Simulation summary

r²SCAN+U run on NaPuGe2Br8 (space group P-1) finished: site moments (Pu) = 4.81 μB
r²SCAN+rVV10 run on cubic Cr4GeTe8 (space group F-43m) finished: site moments (Cr) = 3.10 μB
r²SCAN+U run on tetragonal Li2MnOF3 (space group P4_1) finished: site moments (Mn) = 3.32 μB, site moments (O) = -0.04 μB
r²SCAN+U run on MgNbMoO6 (space group P42nm) finished: site moments (Mo) = 0.55 μB
r²SCAN run on cubic CaCu3Co4O12 (calcium copper cobalt oxide) (space group Im-3) finished: site moments (Co) = 0.16 μB, site moments (O) = 0.03 μB
r²SCAN run on orthorhombic Sc-Hf-Al compound Sc2HfAl3 (space group Imma) finished: site moments (Hf) = 0.06 μB
r²SCAN+U run on rhombohedral CuNiF6 (copper nickel fluoride) (space group R-3) finished: site moments (Cu) = -1.18 μB, site moments (Ni) = 2.17 μB
r²SCAN run on rhombohedral Sr-Ca compound Sr4Ca (space group R-3m) finished: site moments (Ca) = 0.05 μB